Computed values

At the DFT-r2SCAN level, InNbTeO$_{5}$(TeO$_{3}$) (Pca2$_{1}$, no. 29) shows a heat capacity C$_{v}$ at 50 K of 43 J/(mol K), a heat capacity C$_{v}$ at 100 K of 106 J/(mol K), a heat capacity C$_{v}$ at 200 K of 187 J/(mol K), a heat capacity C$_{v}$ at 298 K of 230 J/(mol K), a heat capacity C$_{v}$ at 600 K of 277 J/(mol K) and a heat capacity C$_{v}$ at 1000 K of 290 J/(mol K).
According to DFT-r2SCAN, V$_{2}$CrPt$_{9}$ (P4/mmm, no. 123) has a distance to the convex hull of 0.0 meV per atom, a cohesive energy of 5.80 eV per atom, a density of states at the Fermi energy of 0.89 per eV per atom, an unrenormalized Sommerfeld coefficient γ$_{0}$ of 25.3 mJ/(mol K²), a crystallographic density D$_{x}$ of 17.87 g/cm3 and a spin-orbit-corrected formation energy per atom of -0.459 eV per atom.
At the DFT-r2SCAN level, TmPS (Pnma, no. 62) shows a vibrational contribution to the entropy at 50 K of 7.5 J/(mol K), a vibrational contribution to the entropy at 100 K of 25.8 J/(mol K), a vibrational contribution to the entropy at 200 K of 60.6 J/(mol K), a vibrational contribution to the entropy at 298 K of 86.1 J/(mol K), a vibrational contribution to the entropy at 600 K of 135.6 J/(mol K) and a vibrational contribution to the entropy at 1000 K of 173.1 J/(mol K).
At the r2SCAN, harmonic, at constant volume level, ZrNb$_{2}$N (P4/nmm, no. 129) shows a constant-volume heat capacity at 298 K (r2SCAN, harmonic approximation) of 86.8 J/(mol K).
At the r2SCAN+rVV10 level, Sn$_{5}$Se$_{7}$ (C2/m, no. 12) shows a vibrational contribution to the entropy at 50 K of 95 J/(mol K), a vibrational contribution to the entropy at 100 K of 229 J/(mol K), a vibrational contribution to the entropy at 200 K of 412 J/(mol K), a vibrational contribution to the entropy at 298 K of 526 J/(mol K), a vibrational contribution to the entropy at 600 K of 732 J/(mol K) and a vibrational contribution to the entropy at 1000 K of 884 J/(mol K).
At the PET-OMAD-S (machine-learned potential) level, Au$_{3}$TaTe$_{4}$ (P$\bar{4}$3m, no. 215) shows a frequency of the lowest Γ-point optical mode (negative values denote imaginary frequencies) of 32.30 1/cm, an average linear thermal expansion coefficient at 300 K of 4.641 10⁻⁶/K, a Grüneisen parameter at 300 K of 0.245, a C$_{p}$(300 K) of 194.48 J/(mol K) and an entropy S at T = 298.15 K of 381.68 J/(mol K).
According to PBEsol+DMFT, dicobalt boride (Co$_{2}$B) (I4/mcm, no. 140) (+0.8% equibiaxial strain in (001)) has an electronic heat capacity coefficient of 34.38 mJ/(mol K²). As measured, unstrained Co2B (I4/mcm) has a Sommerfeld coefficient of 13.401 mJ/(mol K²).
At the PBEsol+DMFT level, WRu$_{2}$Si (P4/mmm, no. 123) shows an electronic heat capacity coefficient of 5.388 mJ/(mol K²).
At the DFT-r2SCAN level, chalcopyrite magnesium silicon arsenide (MgSiAs2) shows an average linear thermal expansion coefficient at 300 K of 4.407 10⁻⁶/K, a Grüneisen parameter at 300 K of 0.553, a C$_{p}$(300 K) of 88.72 J/(mol K) and an entropy S at T = 298.15 K of 113.12 J/(mol K).
At the r2SCAN, harmonic, at constant volume level, WGaB (Cmcm, no. 63) shows a constant-volume heat capacity at 298 K (r2SCAN, harmonic approximation) of 60.9 J/(mol K).
According to PBEsol+DMFT, Sc$_{4}$Pt$_{2}$PdCu (R$\bar{3}$m, no. 166) has an electronic heat capacity coefficient of 9.904 mJ/(mol K²).
At the PET-OMAD-S (machine-learned potential) level, InAl5Sb6 (C222) shows a frequency of the lowest Γ-point optical mode (negative values denote imaginary frequencies) of 50.86 1/cm, an average linear thermal expansion coefficient at 300 K of 5.132 10⁻⁶/K, a Grüneisen parameter at 300 K of 0.601, a C$_{p}$(300 K) of 277.1 J/(mol K) and an entropy S at T = 298.15 K of 416.9 J/(mol K).